Calculated properties

formula	symmetry	functional	result
triclinic Cu3S2SbTe2	P1	PET-OMat-S (machine-learned potential)	unit cell volume (Z = 1) 190.3 Å³; volume per atom 23.79 Å³
orthorhombic B2CrTa	Amm2	PBEsol	unit cell volume (Z = 2) 77.68 Å³
InGa2Te3	C2/m	PET-OMAD-S+D3(BJ) (machine-learned potential)	unit cell volume (24 atoms) 695.0 Å³
cubic CaSnTe2	Fd-3m	r2SCAN+rVV10	unit cell volume 2072 Å³; number of atoms in the cell 64
Ni2CoAl4	R-3m	r2SCAN+rVV10	unit cell volume (hexagonal axes) 300.8 Å³; number of formula units Z 3
hexagonal MgRh2	P6_3/mmc	r2SCAN+rVV10	unit cell volume (Z = 4) 186.7 Å³
tetragonal AuMnZn2	P4/mmm	PBEsol	unit cell volume 56.52 Å³; number of atoms in the cell 4
BaNb8O14	Pbam	r2SCAN	unit cell volume 574.5 Å³; number of formula units Z 2; volume per atom 12.49 Å³
AgCd2GaS4	Pmn21	r2SCAN+D4	unit cell volume (Z = 2) 370.7 Å³
orthorhombic GePtSe	Pca2_1	r2SCAN+rVV10	unit cell volume (Z = 4) 220.4 Å³; volume per atom 18.37 Å³
orthorhombic Ba2F6Sr	Immm	r2SCAN+rVV10	unit cell volume 329.1 Å³; number of formula units Z 2
tetragonal BNi2P2Y	I4/mmm	r2SCAN	unit cell volume (Z = 2) 166.1 Å³
rhombohedral MoNaO2	R-3m	r2SCAN	unit cell volume (hexagonal axes, Z = 3) 126.1 Å³
hexagonal Ca2SeTe	P-6m2	vdW-DF3-opt2	unit cell volume (4 atoms) 141.3 Å³
monoclinic Ag5SbTe4	C2/m	PET-MAD-S 1.6 (machine-learned potential)	unit cell volume 524.5 Å³; number of atoms in the cell 20; volume per atom 26.22 Å³
tetragonal NiRhZn4	I4/mmm	vdW-DF3-opt2	unit cell volume (12 atoms) 188.6 Å³; volume per atom 15.72 Å³
orthorhombic Ba2Br6Sn	Pnma	HSEsol	unit cell volume 1155 Å³; number of atoms in the cell 36
cubic IrRhScTi	F-43m	r2SCAN	unit cell volume 250.6 Å³; number of formula units Z 4
AlTaWO7	P21/c	r2SCAN+rVV10	unit cell volume (40 atoms) 424.0 Å³
α-PdSn2	-	r2SCAN+rVV10	unit cell volume 1033 Å³; number of atoms in the cell 48; volume per atom 21.52 Å³
monoclinic Cd2MgSe2Te2Zn	Cm	r2SCAN	unit cell volume (16 atoms) 476.7 Å³
orthorhombic FeV11	Immm	r2SCAN	unit cell volume 309.3 Å³; number of atoms in the cell 24; volume per atom 12.89 Å³
ZrSiO4	Cmmm	AM05	unit cell volume (12 atoms) 124.1 Å³
hexagonal C2SiW	P6_3mc	SCAN	unit cell volume (8 atoms) 92.46 Å³